Within r2SCAN+rVV10, a P-3m1 Ag2BaS2 (0001)/Fm-3m Rb2PtCl6 (111) stack is found to have an interfacial work of separation of 0.37 J/m², a minimum distance across the interface d$_{min}$ of 2.78 Å and a potential step due to the interface dipole of 0.46 eV.
P-6m2 GaSe(0001) on P-3m1 CaI2(0001) was studied in r2SCAN+rVV10, where its interfacial work of separation equals 0.163 J/m², its minimum distance across the interface d$_{min}$ equals 3.88 Å and its potential step due to the interface dipole equals 0.153 eV.
a film of hexagonal Ti (0001) on columbite MgNb$_2$O$_6$ (010), coincidence cell 2 was studied in r2SCAN+rVV10 (remark: this method failed a lab check: work of separation), where its interfacial work of separation equals 3.43 J/m².
a film of tetragonal MnPd (110) on fluorite CaF$_2$ (110) was studied in r2SCAN+rVV10 (remark: this method failed a lab check: work of separation), where its interfacial work of separation equals 0.75 J/m².
a film of perovskite KMgH$_3$ (110) on cubic Ge (110) was studied in r2SCAN+rVV10, where its interfacial work of separation equals 1.30 J/m², its minimum distance across the interface d$_{min}$ equals 1.58 Å and its potential step due to the interface dipole equals -2.14 eV.
Within r2SCAN+rVV10, a film of cubic ZnS (110) on tetragonal CuAlS$_2$ (110), coincidence cell 3 is found to have an interfacial work of separation of 0.30 J/m², a closest atomic contact across the interface of 2.34 Å and an interface dipole barrier of -0.36 eV.
Within r2SCAN+rVV10, a film of rutile RuO$_2$ (100) on fcc Ni (110) is found to have an interfacial work of separation of 2.70 J/m², a minimum distance across the interface d$_{min}$ of 1.85 Å and a CPD of 1.51 eV.
Within r2SCAN+rVV10, a film of cubic LiCl (100) on orthorhombic Sr$_3$GeO (010) is found to have an interfacial work of separation of 0.428 J/m², a minimum distance across the interface d$_{min}$ of 1.78 Å and a potential step due to the interface dipole of -1.65 eV.
a film of cubic AuZn (100) on orthorhombic GeAsSe (001) was studied in r2SCAN+rVV10 (remark: this method failed a lab check: work of separation), where its interfacial work of separation equals 0.75 J/m².
Within r2SCAN+rVV10, a film of fcc Au (100) on hexagonal WC (10-10), coincidence cell 3 is found to have an interfacial work of separation of 2.84 J/m², a minimum distance across the interface d$_{min}$ of 2.18 Å and a CPD of -0.361 eV.
Within r2SCAN+rVV10, a film of monoclinic Ba$_2$Bi$_2$O$_5$ (10-1) on trigonal CaCd$_2$P$_2$ (0001) is found to have an interfacial work of separation of 0.67 J/m², a minimum distance across the interface d$_{min}$ of 2.31 Å and a potential step due to the interface dipole of -1.79 eV.
a film of cubic InAs (110) on ferroelectric orthorhombic ZrO$_2$ (110) was studied in r2SCAN+rVV10, where its interfacial work of separation equals 0.708 J/m², its minimum distance across the interface d$_{min}$ equals 2.08 Å and its potential step due to the interface dipole equals 1.13 eV.
Fm-3m CeO2(111) on P63/mmc BN(0001), fit 2 was studied in r2SCAN+rVV10, where its interfacial work of separation equals 0.345 J/m², its minimum distance across the interface d$_{min}$ equals 1.57 Å and its potential step due to the interface dipole equals -0.501 eV.
a film of orthorhombic LaFeO$_3$ (100) on rhombohedral BaTiO$_3$ (11-20) was studied in r2SCAN+rVV10, where its interfacial work of separation equals 2.74 J/m², its minimum distance across the interface d$_{min}$ equals 2.00 Å and its potential step due to the interface dipole equals 0.259 eV.
P42/mnm TaO2(100) on Cm ScAl3N4(010) [wurtzite (11-20)] was studied in r2SCAN+rVV10 (remark: this method failed a lab check: work of separation), where its interfacial work of separation equals 2.64 J/m².
Within r2SCAN+rVV10, a film of cubic Ag$_3$PO$_4$ (110) on tetragonal SrS$_2$ (112) is found to have an interfacial work of separation of 1.34 J/m² and a minimum distance across the interface d$_{min}$ of 2.34 Å.
Within r2SCAN+rVV10, a film of orthorhombic ScAlN$_2$ (010) [wurtzite (10-10)] on rhombohedral GeTe (11-20) is found to have an interfacial work of separation of 1.55 J/m², a minimum distance across the interface d$_{min}$ of 1.91 Å and a potential step due to the interface dipole of -2.26 eV.
Pnma YAlO3(001) on Ia-3 Dy2O3(110) was studied in r2SCAN+rVV10, where its interfacial work of separation equals 2.17 J/m², its minimum distance across the interface d$_{min}$ equals 2.16 Å and its potential step due to the interface dipole equals 2.04 eV.
a film of hexagonal SrP (10-10) on cubic CaSe (100) was studied in r2SCAN+rVV10, where its interfacial work of separation equals 0.804 J/m², its minimum distance across the interface d$_{min}$ equals 2.95 Å and its potential step due to the interface dipole equals -0.294 eV.
Within r2SCAN+rVV10, a film of cubic SrN$_2$O$_6$ (100) on orthorhombic Gd$_3$NbO$_7$ (010) is found to have an interfacial work of separation of 0.71 J/m², a minimum distance across the interface d$_{min}$ of 2.30 Å and a potential step due to the interface dipole of 0.01 eV.
Within r2SCAN+rVV10, a film of tetragonal Si$_3$Ge (112) [diamond structure (110)] on tetragonal CuGaS$_2$ (110) is found to have an interfacial work of separation of 2.02 J/m² and a closest atomic contact across the interface of 2.22 Å.
Within r2SCAN+rVV10, a film of orthorhombic YAlO$_3$ (100) on antiperovskite Sr$_3$BiN (110) is found to have an interfacial work of separation of 0.942 J/m², a minimum distance across the interface d$_{min}$ of 2.47 Å and a potential step due to the interface dipole of 0.921 eV.
Within r2SCAN+rVV10, a film of cubic YZn (111) on rhombohedral Sb$_2$Te$_3$ (0001) (remark: this method failed a lab check: work of separation) is found to have an interfacial work of separation of 2.60 J/m².
a film of cubic NaCl (100) on PbFCl-type LaSF (001) was studied in r2SCAN+rVV10, where its interfacial work of separation equals 0.722 J/m², its minimum distance across the interface d$_{min}$ equals 2.66 Å and its potential step due to the interface dipole equals -1.53 eV.
Within r2SCAN+rVV10, a film of orthorhombic Ag$_2$SO$_4$ (011) on cubic BaSnO$_3$ (110) is found to have an interfacial work of separation of 1.40 J/m², a minimum distance across the interface d$_{min}$ of 2.30 Å and a potential step due to the interface dipole of -0.327 eV.
a film of cubic InAs (100) on hexagonal Sc$_2$O$_2$S (0001), coincidence cell 2 was studied in r2SCAN+rVV10, where its interfacial work of separation equals 0.467 J/m², its minimum distance across the interface d$_{min}$ equals 2.28 Å and its potential step due to the interface dipole equals 0.567 eV.
Within r2SCAN+rVV10, a film of rhombohedral GaF$_3$ (10-14) on cubic BaSnO$_3$ (110) is found to have an interfacial work of separation of 2.14 J/m², a minimum distance across the interface d$_{min}$ of 1.79 Å and a potential step due to the interface dipole of 2.95 eV.
a film of cubic Fe (110) on antifluorite K$_2$Te (110) was studied in r2SCAN+rVV10 (remark: this method failed a lab check: work of separation), where its interfacial work of separation equals 1.05 J/m².
Within r2SCAN+rVV10, a film of cubic NaF (100) on half-Heusler TmNiSb (100) is found to have an interfacial work of separation of 0.497 J/m², a minimum distance across the interface d$_{min}$ of 2.37 Å and a potential step due to the interface dipole of -2.49 eV.
Within r2SCAN+rVV10, a film of rock-salt PaN (110) on tetragonal CdZnTe$_2$ (112) [zincblende (110)] (remark: this method failed a lab check: work of separation) is found to have an interfacial work of separation of 1.33 J/m².
a film of orthorhombic YF$_3$ (010) on orthorhombic Ba$_5$Sb$_4$ (201) was studied in r2SCAN+rVV10, where its interfacial work of separation equals 0.734 J/m², its minimum distance across the interface d$_{min}$ equals 2.48 Å and its potential step due to the interface dipole equals 0.685 eV.
Within r2SCAN+rVV10, a film of rock-salt LiF (100) on cubic ZnS (110) is found to have an interfacial work of separation of 0.20 J/m², a minimum distance across the interface d$_{min}$ of 2.40 Å and a potential step due to the interface dipole of -1.29 eV.